First-principles data

Task: estimate the DFT-r2SCAN result for NaPtVO5 (C2/c).
Answer: energy above hull (E_hull) 67 meV/atom, cohesion energy 4.93 eV/atom, density of states at the Fermi energy 0.19 per eV per atom, bare electronic specific heat coefficient γ 3.52 mJ/(mol K²), ρ_calc 5.91 g cm⁻³ and heat of formation with spin-orbit effects included -1.745 eV/atom

Task: estimate the DFT-r2SCAN result for Ca2Ni6P5 (I4/mmm).
Answer: energy above hull (E_hull) 16 meV/atom, cohesion energy 4.59 eV/atom, density of states at the Fermi energy 0.53 per eV per atom, bare electronic specific heat coefficient γ 16.1 mJ/(mol K²) and ρ_calc 5.56 g cm⁻³

Task: estimate the DFT-r2SCAN result for ScPd9Ga2 (P4/mmm).
Answer: energy above hull (E_hull) 33 meV/atom, cohesion energy 4.48 eV/atom, density of states at the Fermi energy 0.74 per eV per atom, bare electronic specific heat coefficient γ 20.8 mJ/(mol K²) and ρ_calc 10.53 g cm⁻³

Task: estimate the DFT-r2SCAN result for Ti8RhPd3 (P4/mmm).
Answer: energy above hull (E_hull) 4 meV/atom, cohesion energy 5.10 eV/atom, density of states at the Fermi energy 0.61 per eV per atom, bare electronic specific heat coefficient γ 17.2 mJ/(mol K²) and ρ_calc 7.07 g cm⁻³

Q: What does DFT-r2SCAN give for La3Fe2B2N3 (I4/mmm)?
A: The energy above hull (E_hull) is 67 meV/atom, the cohesion energy is 5.80 eV/atom, the density of states at the Fermi energy is 0.27 per eV per atom, the bare electronic specific heat coefficient γ is 6.2 mJ/(mol K²) and the ρ_calc is 6.82 g cm⁻³.

Q: What does DFT-r2SCAN give for TiV3W4 (Pmmm)?
A: The energy above hull (E_hull) is 61 meV/atom, the cohesion energy is 6.34 eV/atom, the density of states at the Fermi energy is 1.03 per eV per atom, the bare electronic specific heat coefficient γ is 19.36 mJ/(mol K²), the ρ_calc is 13.17 g cm⁻³ and the heat of formation with spin-orbit effects included is -0.012 eV/atom.

Q: What does DFT-r2SCAN give for La13Ag2 (P-1)?
A: The energy above hull (E_hull) is 13 meV/atom, the cohesion energy is 3.85 eV/atom, the density of states at the Fermi energy is 1.20 per eV per atom, the bare electronic specific heat coefficient γ is 42.6 mJ/(mol K²) and the ρ_calc is 6.36 g cm⁻³.

Q: What does DFT-r2SCAN give for Pd4In (C2/m)?
A: The energy above hull (E_hull) is 48 meV/atom, the cohesion energy is 4.13 eV/atom, the density of states at the Fermi energy is 0.36 per eV per atom, the bare electronic specific heat coefficient γ is 4.30 mJ/(mol K²) and the ρ_calc is 11.29 g cm⁻³.

Q: What does DFT-r2SCAN give for TaCrFe4 (P-3m1)?
A: The energy above hull (E_hull) is 124 meV/atom, the cohesion energy is 4.94 eV/atom, the density of states at the Fermi energy is 0.81 per eV per atom, the bare electronic specific heat coefficient γ is 11.52 mJ/(mol K²), the ρ_calc is 9.57 g cm⁻³ and the heat of formation with spin-orbit effects included is 0.078 eV/atom.

Task: estimate the DFT-r2SCAN result for Mn2Pd2Au3 (C2/m).
Answer: energy above hull (E_hull) 26 meV/atom, cohesion energy 3.92 eV/atom, density of states at the Fermi energy 0.27 per eV per atom, bare electronic specific heat coefficient γ 4.48 mJ/(mol K²), ρ_calc 13.52 g cm⁻³ and heat of formation with spin-orbit effects included -0.364 eV/atom

Task: estimate the DFT-r2SCAN result for Zr6AgC4 (Cmcm).
Answer: energy above hull (E_hull) 32 meV/atom, cohesion energy 6.91 eV/atom, density of states at the Fermi energy 0.38 per eV per atom, bare electronic specific heat coefficient γ 9.9 mJ/(mol K²) and ρ_calc 6.86 g cm⁻³

Q: What does DFT-r2SCAN give for CrFe2Pd6 (Fmmm)?
A: The energy above hull (E_hull) is 0.0 meV/atom, the cohesion energy is 4.33 eV/atom, the density of states at the Fermi energy is 0.60 per eV per atom, the bare electronic specific heat coefficient γ is 12.78 mJ/(mol K²) and the ρ_calc is 10.32 g cm⁻³.

Q: What does r2SCAN+U give for CsHg2Np3Cl12 (C2/m)?
A: The energy above hull (E_hull) is 190 meV/atom, the density of states at the Fermi energy is 0.11 per eV per atom, the bare electronic specific heat coefficient γ is 4.9 mJ/(mol K²), the ρ_calc is 4.48 g cm⁻³ and the DOS at the Fermi level (SOC included) is 0.17 per eV per atom.

Q: What does DFT-r2SCAN give for Sr2Mg2Pd (C2/c)?
A: The energy above hull (E_hull) is 78 meV/atom, the cohesion energy is 2.50 eV/atom, the density of states at the Fermi energy is 0.62 per eV per atom, the bare electronic specific heat coefficient γ is 7.30 mJ/(mol K²) and the ρ_calc is 3.64 g cm⁻³.

Task: estimate the DFT-r2SCAN result for Ta5NbMo4 (P4/mmm).
Answer: energy above hull (E_hull) 13 meV/atom, cohesion energy 7.03 eV/atom, density of states at the Fermi energy 0.85 per eV per atom, bare electronic specific heat coefficient γ 19.9 mJ/(mol K²), ρ_calc 13.56 g cm⁻³ and heat of formation with spin-orbit effects included -0.164 eV/atom

Q: What does DFT-r2SCAN give for ZrRuAl5 (P4/mmm)?
A: The energy above hull (E_hull) is 41 meV/atom, the cohesion energy is 4.87 eV/atom, the density of states at the Fermi energy is 0.33 per eV per atom, the bare electronic specific heat coefficient γ is 5.53 mJ/(mol K²) and the ρ_calc is 4.59 g cm⁻³.